Within r²SCAN+rVV10, SrIn2PaI8 (P2/m) is found to have an energy above hull of 71 meV/atom, a cohesive energy of 3.22 eV/atom, a density of 4.71 g/cm³ and a formation energy with spin-orbit coupling of -1.059 eV/atom.

Within r²SCAN+rVV10, Cl₅CsHf (Immm) is found to have an energy above hull of 77 meV/atom, a cohesive energy of 4.25 eV/atom, a density of 3.84 g/cm³ and a formation energy with spin-orbit coupling of -2.250 eV/atom.